Within r2SCAN+rVV10, BiS2 (space group #36) is found to have an energy per unit area required to peel a layer from the bulk of 27.6 meV/Å^2 and an E_exf (no vdW term) of 12.7 meV/Å^2.
Mn3TeS8 (space group #166) was studied in r2SCAN+rVV10, where its energy per unit area required to peel a layer from the bulk equals 19.3 meV/Å^2, its exfoliation energy E_exf equals 67 meV atom⁻¹ and its interlayer binding energy for an energetically more favourable stacking equals 20.3 meV/Å^2.
IrTe2 (space group #164) was studied in r2SCAN+rVV10, where its energy per unit area required to peel a layer from the bulk equals 47.7 meV/Å^2.
Within r2SCAN+rVV10, Bi(NO3)3 (space group P21/c) is found to have an energy per unit area required to peel a layer from the bulk of 14.6 meV/Å^2, an exfoliation energy E_exf of 17 meV atom⁻¹ and an ionization potential (IP) of the isolated layer of 8.69 eV.